Calculated properties

Within GGA-PBEsol, ordered ZnS0.5Te0.5 in P3m1, #156 (2 GPa) is found to have a lattice constant a of 3.994 Å, a lattice constant c of 6.587 Å, a density of 5.301 g/cm³, a mean distance to the nearest neighbour of 2.379 Å, a shortest distance from S to its first shell of neighbours of 2.293 Å and a longest distance from S to its first shell of neighbours of 2.391 Å.